crystal	space group	system	functional	remark	ω$_{max}$(Γ) [cm⁻¹]
Ga$_{5}$AsSb$_{4}$	I$\bar{4}$	-	SevenNet-0+D3(BJ) (machine-learned potential)	without LO-TO splitting	200
TaAu	Cmme	at 10 GPa	PBEsol	without LO-TO splitting	202